Computed values

Formula	Space group	Functional	Result
hexagonal zirconium monophosphide	-	r²SCAN	unit cell volume 149.7 Å³; number of formula units Z 4
IrAg₂Li₂O₄	#84	r²SCAN	unit cell volume 220.7 Å³; number of atoms in the cell 18